Crystal	Symmetry	Theory	Unit cell volume (Z = 4) [Å³]	Volume per atom [Å³]
LiNbO2	P-6m2, hexagonal	SevenNet-l3i5 (machine-learned potential)	165.2	10.33